Simulation summary

kesterite BeCu₂Se₄Sn, tin-119 Mössbauer spectra by r2SCAN meta-GGA => isomer shift (IS) at the Sn site relative to CaSnO₃ or SnO₂ 1.89 mm/s, quadrupole splitting (QS) at the Sn site 0.16 mm/s, zz component of the Sn electric-field-gradient tensor in its principal axis system -1.89 ×10²¹ V/m², ηQ(Sn) 0.00
CoSn₄ (No. 142), tin-119 Mössbauer spectra by r2SCAN meta-GGA => isomer shift (IS) at the Sn site relative to CaSnO₃ or SnO₂ 2.23 mm/s, quadrupole splitting (QS) at the Sn site -1.19 mm/s, zz component of the Sn electric-field-gradient tensor in its principal axis system 13.5 ×10²¹ V/m², ηQ(Sn) 0.65
Mg4SnSe6 (Cc), 119Sn Mössbauer spectrum by r²SCAN+rVV10 => isomer shift (IS) at the Sn site relative to CaSnO₃ or SnO₂ 1.53 mm/s, quadrupole splitting (QS) at the Sn site 0.65 mm/s, zz component of the Sn electric-field-gradient tensor in its principal axis system 6.82 ×10²¹ V/m², ηQ(Sn) 0.97
HgSnBi2 (R-3m), 119Sn Mössbauer spectrum by r²SCAN+rVV10 => isomer shift (IS) at the Sn site relative to CaSnO₃ or SnO₂ 2.38 mm/s, quadrupole splitting (QS) at the Sn site -0.01 mm/s
Ca5Sn2Bi2 (Cmce), 119Sn Mössbauer spectrum by r²SCAN+rVV10 => isomer shift (IS) at the Sn site relative to CaSnO₃ or SnO₂ 2.00 mm/s, quadrupole splitting (QS) at the Sn site -0.61 mm/s, zz component of the Sn electric-field-gradient tensor in its principal axis system 6.47 ×10²¹ V/m², ηQ(Sn) 0.91
AsPSnZn (No. 160), tin-119 Mössbauer spectra by r2SCAN meta-GGA => isomer shift (IS) at the Sn site relative to CaSnO₃ or SnO₂ 1.79 mm/s, quadrupole splitting (QS) at the Sn site 0.89 mm/s, zz component of the Sn electric-field-gradient tensor in its principal axis system -10.7 ×10²¹ V/m², ηQ(Sn) 0.00
YbSn (P4/mmm), 119Sn Mössbauer spectrum by r2SCAN meta-GGA => isomer shift (IS) at the Sn site relative to CaSnO₃ or SnO₂ 2.10 mm/s, quadrupole splitting (QS) at the Sn site 1.81 mm/s, zz component of the Sn electric-field-gradient tensor in its principal axis system -21.8 ×10²¹ V/m², ηQ(Sn) 0.00
ScAgZnSn (Pmmm), 119Sn Mössbauer spectrum by r2SCAN meta-GGA => isomer shift (IS) at the Sn site relative to CaSnO₃ or SnO₂ 1.96 mm/s, quadrupole splitting (QS) at the Sn site -1.77 mm/s, zz component of the Sn electric-field-gradient tensor in its principal axis system 21.4 ×10²¹ V/m², ηQ(Sn) 0.07
AlAu₂LaSn (No. 129), tin-119 Mössbauer spectra by r2SCAN meta-GGA => isomer shift (IS) at the Sn site relative to CaSnO₃ or SnO₂ 1.77 mm/s, quadrupole splitting (QS) at the Sn site -0.40 mm/s, zz component of the Sn electric-field-gradient tensor in its principal axis system 4.78 ×10²¹ V/m², ηQ(Sn) 0.00
GeO₈P₂Sn (No. 12), tin-119 Mössbauer spectra by r2SCAN meta-GGA => isomer shift (IS) at the Sn site relative to CaSnO₃ or SnO₂ 4.67 mm/s, quadrupole splitting (QS) at the Sn site 0.70 mm/s, zz component of the Sn electric-field-gradient tensor in its principal axis system -8.18 ×10²¹ V/m², ηQ(Sn) 0.41
Ca2Au15Sn2 (R-3m), 119Sn Mössbauer spectrum by r2SCAN meta-GGA => isomer shift (IS) at the Sn site relative to CaSnO₃ or SnO₂ 2.39 mm/s, quadrupole splitting (QS) at the Sn site 1.23 mm/s, zz component of the Sn electric-field-gradient tensor in its principal axis system -14.8 ×10²¹ V/m², ηQ(Sn) 0.00
AgAuLaSn (No. 216), tin-119 Mössbauer spectra by r2SCAN meta-GGA => isomer shift (IS) at the Sn site relative to CaSnO₃ or SnO₂ 2.06 mm/s, quadrupole splitting (QS) at the Sn site 0.00 mm/s